First-principles data

Compound; Space group; Case; Functional; Result
LaMg₅Sr₄(110) surface; P4/mmm; 11.5 Å thick film; vdW-DF; vacuum work function 1.6 eV
Mn₃SBr₇; P3; -; r2SCAN+U+rVV10 shifted to the HSE06 gap; "real part of the refractive index at 589 nm with the electric field perpendicular to c 1.18; refractive index nc at 589 nm 1.24"
RhMgNaH₆; F4̄3m; -; r2SCAN; "first-neighbor distance r(Rh–H) 1.64 angstrom; first-neighbor distance r(Mg–H) 2.40 angstrom; first-neighbor distance r(Na–H) 2.40 angstrom"
SrₓPb₁₋ₓHfO₃ (x = 0.5)–PbHfₓTi₁₋ₓO₃ (x = 0.75) heterointerface (substrate: PbHf₀.₇₅Ti₀.₂₅O₃(001)); -; -; a dielectric-dependent hybrid with spin–orbit coupling; "valence band discontinuity ΔEv (positive if higher in Sr₀.₅Pb₀.₅HfO₃) 0.032 eV; computed band gap Eg of Sr₀.₅Pb₀.₅HfO₃ 4.199 eV; computed band gap Eg of PbHf₀.₇₅Ti₀.₂₅O₃ 3.374 eV"